Task: estimate the GGA-PBE result for monoclinic PdTa2S5 (C2/m).
Answer: cell volume V (32 atoms) 625.6 Å³ and volume per atom 19.55 Å³

Q: What does LDA give for orthorhombic InAlPSb (P2221)?
A: The volume of the conventional unit cell is 210.5 Å³ and the number of formula units Z is 2.